DFT results

Cs3Rb2Cl3F2 (I4/mmm) by r²SCAN => r2SCAN gap without the coupling 5.21 eV
SiSbSe3, neutral antimony-site vacancy in a sheet, 30-atom cell, from the pure elements by PET-OMAD-S (machine-learned potential) => defect formation energy 1.86 eV
rhombohedral Ca2HgZnSe4 (R3m) by PET-MAD-S 1.6 (machine-learned potential) => lowest optical phonon at the zone centre (negative if imaginary) 15.69 cm⁻¹
monoclinic UO2(SO4) (C2/m) by r2SCAN+rVV10 => density 5.35 g/cm³, energy above competing phases 21 meV/atom, cohesive energy 5.63 eV/atom; vs measured: UO2(SO4) (phase not stated): density = 5.24 g/cm³
tetragonal Pd2InO4 (I4_1/a) by r²SCAN => states at the Fermi level per eV per atom of its element (Pd 4d) 0.40, states at the Fermi level per eV per atom of its element (In 5s) 0.001, states at the Fermi level per eV per atom of its element (In 5p) 0.012, states at the Fermi level per eV per atom of its element (O 2p) 0.10
NiGa2S4 (C2/m) by HSE06+D3(BJ) => largest spin moment on one atom 1.483 μB
InRhO3 perovskite by HSE => calculated least direct gap 2.19 eV, calculated band gap with spin-orbit coupling 2.18 eV
(10-10) hexagonal Hf5In surface (P-62m), 18.8 Å film by HSE => work function 3.10 eV
monoclinic Y(OH)Se (P2_1/m) by r²SCAN => shear modulus 29.5 GPa, Young's modulus 77.1 GPa, Poisson ratio 0.31, density 4.58 g/cm³, hydrostatic bulk modulus 65.4 GPa, universal anisotropy index 1.4
Rb2CdCl4 (I4/mmm) by r2SCAN+rVV10 => calculated least direct gap 4.29 eV
rhombohedral Mn2AlCr3S8 (R-3m), at 600 K by r²SCAN => lattice thermal conductivity 7.6 W/(m K), isotopically pure lattice thermal conductivity 7.6 W/(m K), lattice thermal conductivity in 100 nm grains 4.5 W/(m K), lattice thermal diffusivity 3.5 mm²/s, isochoric heat capacity 2.17 MJ/(m³ K), heat capacity weighted anharmonic linewidth percent of frequency 1.6
orthorhombic YCuS2 (Pnma), substitutional chlorine impurity at the sulfur site, site 4c at 0.3 0.25 0.26 by r2SCAN with HSE06 band edges (remark: further charges may be stable) => transition level above valence band (+1/-1) 2.57 eV, transition level below conduction band (+1/-1) 0.09 eV
cubic Ba2RuZnO6 (Fm-3m) by PBEsol+SOC (remark: not the ground state) => density of states within about 0.2 eV of the Fermi level 0.524 states/eV per atom, largest spin moment on one atom 1.180 μB, largest orbital moment on one atom, in size 0.058 μB
orthorhombic YSc2 (Cmcm) by r²SCAN => volume 27.8 Å³/atom
orthorhombic Ga3B2As4Sb (Imm2) by GGA-PBEsol (remark: without LO-TO splitting) => top optical phonon 576 cm-1
monoclinic ZnSeO3·H2O (P2_1/c), conduction-band electrons by r2SCAN + SOC => highest power factor over relaxation time (300 K) 11 ×10¹⁰ W/(m K² s), highest power factor over relaxation time (600 K) 16 ×10¹⁰ W/(m K² s), highest power factor over relaxation time (900 K) 16 ×10¹⁰ W/(m K² s)
orthorhombic LaPr2N3 (Immm) by r2SCAN shifted to the HSE06 gap (remark: 4f levels left out) => calculated onset above band gap 0.00 eV, onset of direct absorption at 10 per μm 0.78 eV, direct absorption at 589 nm 22 per μm, efficiency of an ideal solar cell 0.5 μm thick by direct absorption 22.5 %
orthorhombic LaPdGa2Si (Imm2) by r²SCAN => elastic constant (C11) 157 GPa, elastic constant (C12) 61.4 GPa, elastic constant (C13) 81.7 GPa, elastic constant (C22) 165 GPa, elastic constant (C23) 69.1 GPa, elastic constant (C33) 173 GPa
orthorhombic ZrCuAl (Imma), -1.5% uniaxial strain along [010] by r²SCAN => longest distance from Cu to its first shell of neighbours 2.570 Å, mean transverse strain 0.306 %
monoclinic Ba2CdCl6 (P2_1/c) by r2SCAN+rVV10 => volume 28.2 Å³/atom
(11-6) monoclinic Mn4Fe2Ga3 surface (C2/m) by r²SCAN => surface energy 1.46 J/m2
WNi4 (I4/m) by r²SCAN => states at the Fermi level per eV per atom of its element (W 5d) 0.63, states at the Fermi level per eV per atom of its element (Ni 3d) 0.78
cubic VNi2Al (Fm-3m) by GGA-PBEsol => energy of formation -0.40 eV/atom
orthorhombic Y3RhPt2 (Cmmm) by r²SCAN => calculated band gap with spin-orbit coupling 0.00 eV